First-principles data

compound	symmetry	functional	ordinary refractive index at 589 nm	refractive index nc at 589 nm
rhombohedral GeI6K2O18	R-3, No. 148	r²SCAN shifted to the HSE06 gap	2.04	2.11